r2SCAN+rVV10 gives Cu2O3 (Fdd2, no. 43) a unit cell volume (40 atoms) of 384.4 Å³.